First-principles data

r²SCAN+rVV10 run on Hf2SnO5 (space group P21/c) finished: net moment = 0.00 μB/formula unit